First-principles data

## YSiTe3 (P21/c)
r2SCAN+rVV10 results
cell volume V (20 atoms): 603.0 Å³

## SnSeTe (C2/m)
PET-OMat-S (machine-learned potential) results
remark: doubtful: it relaxed to a cell whose proportions differ from the given one's by over 8%
unit cell volume (Z = 4): 383.9 Å³

## Ti5MoCuGe (Pmm2)
r²SCAN results
conventional cell volume (8 atoms): 123.4 Å³
volume per atom: 15.42 Å³

## Mg4In2Bi (I-42d)
r²SCAN results
cell volume: 701.7 Å³
number of atoms in the cell: 28
volume per atom: 25.06 Å³

## hcp Zn (P63/mmc)
PET-OMAD-S (machine-learned potential) results
unit cell volume: 28.01 Å³
number of atoms in the cell: 2

## ScMnB4 (Pbam)
GGA-PBE results
unit cell volume: 210.2 Å³
number of formula units Z: 4

## LaPdAs (I41md)
rev-vdW-DF2 results
volume of the conventional unit cell: 271.1 Å³
number of formula units Z: 4

## LuRu2Ga2B (P4/mmm)
SevenNet-l3i5 (machine-learned potential) results
unit cell volume (6 atoms): 92.73 Å³

## CsPbCl2Br (P4/mbm)
GGA-PBEsol results
unit cell volume (10 atoms): 355.9 Å³

## Cr5Te5S3 (Cm)
SevenNet-l3i5 (machine-learned potential) results
conventional cell volume: 591.7 Å³
number of formula units Z: 2

## brannerite-type ZnV2O6
r²SCAN results
unit cell volume: 200.3 Å³
number of formula units Z: 2

## UCrB4 (P6/mmm)
GGA-PBE results
unit-cell volume (Z = 1): 55.44 Å³

## Al3CoNi (P3m1)
rSCAN results
cell volume: 66.77 Å³
number of formula units Z: 1

## Au7Ag5 (C2/m)
PET-OMAD-S (machine-learned potential) results
volume of the conventional unit cell: 403.6 Å³
number of formula units Z: 2
volume per atom: 16.82 Å³

## ZrN (P63/mmc)
GGA-PBEsol results
volume of the conventional unit cell: 47.11 Å³
number of formula units Z: 2

## LiLa2MnO6 (R-3)
r2SCAN+U results
conventional cell volume (hexagonal axes): 342.6 Å³
number of formula units Z: 3